DFT results

We ran hybrid DFT (HSE06) on orthorhombic TiGeO4 (Cmmm) and found that its volume of the conventional unit cell (Z = 2) is 117.7 Å³ and its volume per atom is 9.810 Å³.
When orthorhombic RuGe (Pnma) is calculated with CHGNet 0.3.0 (machine-learned potential), the volume of the conventional unit cell is 121.0 Å³ and the number of formula units Z is 4.
When In2NP (P-6m2) is calculated with DFT (LDA), the volume of the conventional unit cell (Z = 1) is 81.31 Å³.
We ran DFT (PBEsol) on CaCu5-type LaCo5 (P6/mmm) and found that its volume of the conventional unit cell (Z = 1) is 83.04 Å³.
When monoclinic ordered In0.2Ga0.4Al0.4N (Cm) is calculated with DFT (PBEsol), the volume of the conventional unit cell is 234.2 Å³ and the number of atoms in the cell is 20.
When Sr2AlIn3 (Cm) is calculated with MACE-MPA-0 (machine-learned potential), the volume of the conventional unit cell is 346.1 Å³ and the number of formula units Z is 2.
We ran DFT (r2SCAN) on Y3PtZn3 (Imm2) and found that its volume of the conventional unit cell (14 atoms) is 309.0 Å³.
When tetragonal Ca2CoCu3Ge4 (P-4m2) is calculated with DFT (r2SCAN), the volume of the conventional unit cell (10 atoms) is 171.0 Å³.
When hexagonal MnCu6Ga (P-6m2) is calculated with DFT (r2SCAN), the volume of the conventional unit cell is 97.84 Å³ and the number of atoms in the cell is 8.
When tetragonal Sr4Ca4SiGe3 (I4mm) is calculated with DFT (PBEsol), the volume of the conventional unit cell is 732.4 Å³ and the number of formula units Z is 2.
When triclinic Li3Fe5S8 (P1) is calculated with r2SCAN+rVV10, the volume of the conventional unit cell (Z = 1) is 309.0 Å³.
We ran MACE-MPA-0 (machine-learned potential) on thiospinel FeCo2S4 and found that its volume of the conventional unit cell (56 atoms) is 802.0 Å³.
We ran PET-OMAD-S (machine-learned potential) on trigonal ordered In0.5Al0.5N (P3m1) and found that its volume of the conventional unit cell is 51.68 Å³ and its number of atoms in the cell is 4.
When Zn4SnS3Se2 (Imm2) is calculated with DFT (PBEsol), the volume of the conventional unit cell (Z = 2) is 363.6 Å³.
When gallium antimonide is calculated with r2SCAN+rVV10, the volume of the conventional unit cell is 227.4 Å³ and the number of atoms in the cell is 8.
We ran DFT (PBEsol) on Mn2S3 (R-3c) and found that its volume of the conventional unit cell (hexagonal axes, 30 atoms) is 432.3 Å³ and its volume per atom is 14.41 Å³.
We ran PET-OMat-S (machine-learned potential) on tetragonal bismuth oxyselenide (I4/mmm) and found that its volume of the conventional unit cell is 190.7 Å³ and its number of formula units Z is 2.
When monoclinic NbOBr2Cl (C2) is calculated with vdW-DF3-opt2, the volume of the conventional unit cell is 548.2 Å³, the number of formula units Z is 4 and the volume per atom is 27.41 Å³.
When orthorhombic manganese phosphide (Pnma) is calculated with DFT (PBEsol), the volume of the conventional unit cell is 88.56 Å³ and the number of formula units Z is 4.
We ran DFT (r2SCAN) on Na4WO5 (P-1) and found that its volume of the conventional unit cell (Z = 4) is 494.8 Å³.
We ran DFT (PBEsol) on triclinic Zn4In4GaGe3 (P1) and found that its volume of the conventional unit cell (Z = 1) is 234.6 Å³.
When monoclinic Al7P2Bi3Sb2 (Cm) is calculated with PET-MAD-S 1.6 (machine-learned potential), the volume of the conventional unit cell (Z = 2) is 774.5 Å³.
We ran rev-vdW-DF2 on rhombohedral InScAsCl (R3m) and found that its volume of the conventional unit cell (hexagonal axes) is 351.6 Å³ and its number of formula units Z is 3.
When NiSb3 (Im-3) is calculated with DFT (r2SCAN), the volume of the conventional unit cell is 775.4 Å³ and the number of formula units Z is 8.